Simulation summary

crystal & space group & theory & energy above hull [meV/atom] & cohesive energy [eV/atom] & states at Fermi level [per eV per atom] & unenhanced Sommerfeld coefficient [mJ/(mol K²)] & density [g/cm³] & formation energy with spin-orbit coupling [eV/atom] \\
\hline
Nb₆RuIr₅ & C2/m & r²SCAN & 47 & 7.22 & 0.82 & 23.2 & 14.15 & -0.508 \\